Crystal	Symmetry	Case	Functional	Remark	Result
In2O3	-	Co migration by the interstitial mechanism, bixbyite, charge +2, unpaired electrons: 3	HSE06	this method missed its lab check	ΔEm for three-dimensional migration 0.79 eV
As2Mg4O	Pnma	-	r2SCAN+rVV10	-	density 3.09 g/cm3; energy relative to competing phases 111 meV atom⁻¹; cohesive energy per atom 3.63 eV atom⁻¹
MgNiO2	P4/mmm	-	HSE06	-	calculated smallest valence-to-conduction band separation at the same k-point 5.03 eV
monoclinic hafnium oxide	P2_1/c	F–Sn complex (F_O–Sn_Hf)	PBE0	-	pairing energy for F_O^{•} + Sn_Hf^{×} -> (F_O-Sn_Hf)^{•} (energy cost of separating the pair) 0.09 eV; pairing energy for F_O^{•} + Sn_Hf′′ -> (F_O-Sn_Hf)′ (energy cost of separating the pair) 0.89 eV
zinc gallium telluride	I-42m	300 K	r2SCAN+rVV10	-	third- to second-order force ratio F3/F2 in percent at classical thermal displacements 19; % of heat-carrying phonon scattering from 4ph processes 8; off-diagonal contribution to lattice thermal conductivity in percent 1
MgZn2-type BaMg2	-	-	r2SCAN	-	electron-phonon resistivity at 300 K 56.0 μΩ·cm
Pd8BAs2	C2/m	-	r2SCAN	-	energy width ΔE of the hyperbolic window 0.00 eV; mean imaginary dielectric constant ε₂ due to interband transitions at wavelengths of 800 to 2500 nm 32
CaH6IrNa	P4/nmm	ε_biax = +0.8% in the (001) plane	HSE06	-	electron effective mass m* 0.53 mₑ
GePtTi	P2_1/m	-	HISS+SOC	-	electronic density of states near the Fermi level (within about 0.2 eV) 0.341 states/eV per atom
4H-germanium	-	substitutional B atom (B_Ge), at (0, 0, 0.09), Wyckoff 4e, for the growth condition that minimizes the defect's E_f	r2SCAN with HSE06 band edges	-	ΔEf(q = 0) with the Fermi energy at the VBM 0.91 eV; ΔEf(q = -1) with the Fermi energy at the VBM 0.93 eV
Ce2N2Se	P-3m1	ε_biax = -1% in the (0001) plane	PBEsol	-	ΔE vs. the undeformed cell 2.961 meV atom⁻¹; mean biaxial stress (tension positive) -2.461 GPa
GaRhF6	R-3	-	r2SCAN shifted to the HSE06 gap	-	static index of refraction (electronic only) 1.66; high-frequency dielectric constant 2.75; RI at 589 nm 1.68; long-wavelength birefringence 0.014; refractive-index anisotropy at 589 nm 0.018; Vd 38
RbGa3O5	R-3c	-	r2SCAN	-	volume per atom 11.5 Å3/atom
Ir2PtV3	P4/mmm	-	r2SCAN	-	ε1 at 633 nm 5.2; ε″(633 nm) 38
CrPd6Ti	P4/mmm	-	r2SCAN	-	elastic shear modulus 65.2 GPa; Young modulus 174 GPa; ν 0.33; density 10.3 g/cm3; incompressibility K 175 GPa; universal anisotropic index 1.7
F3Na3O3Te	R3	-	r2SCAN	-	EFG Vzz (Te) 28.9 ×10²¹ V/m²; (Vxx − Vyy)/Vzz at the Te site 0.00; EFG Vzz (O) 14.6 ×10²¹ V/m²; (Vxx − Vyy)/Vzz at the O site 0.06; magnitude of CQ(O) 9.01 MHz; highest O NQR frequency 2.70 MHz